Simulation summary

MgBe2Se3 [Cmc21] by r²SCAN+rVV10 → volume of the conventional unit cell (Z = 4) 472.3 Å³
Ba2TiNbO6 [Fm-3m] by r²SCAN+rVV10 → volume of the conventional unit cell 526.4 Å³, number of atoms in the cell 40
ordered Hf0.75Zr0.25O2 [No. 111] by DFT-PBE → volume of the conventional unit cell (12 atoms) 135.2 Å³
K2CuVS4 [No. 70] by DFT-r2SCAN → volume of the conventional unit cell (Z = 8) 1588 Å³, volume per atom 24.81 Å³
ordered CdS0.5Se0.25Te0.25 [No. 156] by PET-OMat-S (machine-learned potential) → volume of the conventional unit cell (8 atoms) 235.9 Å³
AgSnSi2Te4 [No. 10] by DFT-r2SCAN → volume of the conventional unit cell (Z = 1) 208.6 Å³, volume per atom 26.08 Å³
Hf8Al [No. 139] by DFT-r2SCAN → volume of the conventional unit cell (Z = 2) 385.3 Å³
hafnium disulfide [No. 186] by r²SCAN+D3(BJ) → volume of the conventional unit cell 135.7 Å³, number of formula units Z 2
Ba3LuS4Cl [No. 140] by DFT-r2SCAN → volume of the conventional unit cell 1052 Å³, number of formula units Z 4, volume per atom 29.23 Å³
ordered CdS0.5Te0.5 [No. 122] by Stillinger-Weber (force field) → volume of the conventional unit cell 465.2 Å³, number of atoms in the cell 16
orthorhombic dinickel germanide by CHGNet 0.3.0 (machine-learned potential) → volume of the conventional unit cell (Z = 4) 143.0 Å³
LuNiC2 [No. 38] by rVV10 → volume of the conventional unit cell 94.72 Å³, number of atoms in the cell 8
NbMoRuPt [No. 40] by DFT-r2SCAN → volume of the conventional unit cell (16 atoms) 249.0 Å³
In2NSb [P-4m2] by DFT-PBEsol → volume of the conventional unit cell 94.62 Å³, number of atoms in the cell 4
CsTlGeCl5Br [No. 44] by rev-vdW-DF2 → volume of the conventional unit cell (18 atoms) 519.7 Å³
MgSiPAs [No. 9] by DFT-HSE06 → volume of the conventional unit cell (Z = 4) 352.9 Å³